Calculated properties

W7Mo (Im-3m), interstitial F by r²SCAN -> binding energy of one added F atom -2.51 eV, volume that one added F atom takes up 11.2 Å³, change of the cell's net moment with one F atom added 0.00 μB
Sr2GeO4 (Pna21), interstitial F by r²SCAN -> binding energy of one added F atom 1.15 eV, volume that one added F atom takes up 11.4 Å³, change of the cell's net moment with one F atom added 1 μB